Calculated properties

| Compound | Space group | Method | Result |
|---|---|---|---|
| sodium cadmium sulfate | C2/c | r2SCAN meta-GGA | elastic constant (C11) 78.8 GPa; elastic constant (C12) 34.3 GPa; elastic constant (C13) 28.3 GPa; elastic constant (C22) 88.0 GPa; elastic constant (C23) 41.1 GPa; elastic constant (C33) 76.3 GPa |
| CrNi9In2 | P4/mmm | r2SCAN meta-GGA | elastic constant (C11) 249 GPa; elastic constant (C12) 143 GPa; elastic constant (C13) 147 GPa; elastic constant (C33) 241 GPa; elastic constant (C44) 112 GPa; elastic constant (C66) 113 GPa |
| ordered SnSe0.5S0.5 | P21/m | r2SCAN+rVV10 | elastic constant (C46) 0.2 GPa |
| CsMnPO3F3 | P21 | r2SCAN+U | elastic constant (C46) 5.6 GPa |
| ZrIrGa5 | P4/mmm | r2SCAN meta-GGA | elastic constant (C11) 207 GPa; elastic constant (C12) 59.7 GPa; elastic constant (C13) 94.1 GPa; elastic constant (C33) 206 GPa; elastic constant (C44) 47.3 GPa; elastic constant (C66) 37.5 GPa |
| Fe7Co4Ga | P-1 | r2SCAN meta-GGA | elastic constant (C45) 31.3 GPa; elastic constant (C46) -1.7 GPa; elastic constant (C56) 0.9 GPa |
| perovskite FeTiO3 | Pnma | r2SCAN+U | elastic constant (C11) 366 GPa; elastic constant (C12) 132 GPa; elastic constant (C13) 170 GPa; elastic constant (C22) 379 GPa; elastic constant (C23) 126 GPa; elastic constant (C33) 343 GPa |
| Nb6InSi | Pm-3 | r2SCAN meta-GGA | elastic constant (C11) 286 GPa; elastic constant (C12) 116 GPa; elastic constant (C44) 44.5 GPa |
| ScZr2Fe9 | R-3m | r2SCAN meta-GGA | elastic constant (C11) 246 GPa; elastic constant (C12) 76.1 GPa; elastic constant (C13) 95.3 GPa; elastic constant (C33) 264 GPa; elastic constant (C44) 70.5 GPa; elastic constant (C14) 7.6 GPa |
| PdSn | Pnma | r2SCAN meta-GGA | elastic constant (C11) 155 GPa; elastic constant (C12) 115 GPa; elastic constant (C13) 88.0 GPa; elastic constant (C22) 141 GPa; elastic constant (C23) 86.8 GPa; elastic constant (C33) 119 GPa |
| Cu6CoF12 | P-1 | r2SCAN+U | elastic constant (C45) -8.3 GPa; elastic constant (C46) -0.3 GPa; elastic constant (C56) 2.5 GPa |
| Ca2CuF8 | C2/m | r2SCAN meta-GGA | elastic constant (C11) 128 GPa; elastic constant (C12) 25.3 GPa; elastic constant (C13) 65.8 GPa; elastic constant (C22) 133 GPa; elastic constant (C23) 37.0 GPa; elastic constant (C33) 147 GPa |
| PrRuGe | P4/nmm | r2SCAN meta-GGA | elastic constant (C11) 175 GPa; elastic constant (C12) 61.8 GPa; elastic constant (C13) 51.1 GPa; elastic constant (C33) 102 GPa; elastic constant (C44) 27.2 GPa; elastic constant (C66) 91.0 GPa |
| C8H8BrNO2 | P21 | r2SCAN+rVV10 | elastic constant (C44) 7.6 GPa; elastic constant (C55) 4.9 GPa; elastic constant (C66) 5.1 GPa; elastic constant (C15) 0.5 GPa; elastic constant (C25) 1.0 GPa; elastic constant (C35) -6.2 GPa |
| HfNb3B4 | Pmm2 | r2SCAN meta-GGA | elastic constant (C44) 212 GPa; elastic constant (C55) 192 GPa; elastic constant (C66) 245 GPa |
| KCdAsO4 | R-3 | r2SCAN meta-GGA | elastic constant (C15) 0.2 GPa |